DFT results

Ti₂TaMo [P4/mmm] by MACE-MPA-0 (machine-learned potential) => GH 29.29 GPa, Young's modulus (Voigt–Reuss–Hill average) 82.12 GPa, C11 167.2 GPa, C12 121.3 GPa, C13 115.3 GPa, C33 230.3 GPa
Nd₂MnIr₄As₃ [P4̄m2] by SevenNet-l3i5 (machine-learned potential) (remark: doubtful: it relaxed to a cell whose proportions differ from the given one's by over 8%) => GH 38.44 GPa, Young's modulus (Voigt–Reuss–Hill average) 105.3 GPa, C11 170.9 GPa, C12 106.0 GPa, C13 115.4 GPa, C33 204.6 GPa
CuAlSe2 [P42/m] by PET-OMat-S (machine-learned potential) => GH 5.71 GPa, Young's modulus (Voigt–Reuss–Hill average) 14.70 GPa, C11 18.71 GPa, C12 6.94 GPa, C13 2.77 GPa, C33 46.10 GPa
Cd₂HgS₂Te [Imm2] by GGA-PBEsol => GH 14.65 GPa, Young's modulus (Voigt–Reuss–Hill average) 40.25 GPa, VRH Poisson's ratio 0.374, speed of sound (longitudinal, polycrystalline) 3.437 km s⁻¹, polycrystalline transverse sound velocity 1.544 km s⁻¹, θD from the mean sound velocity 171.2 K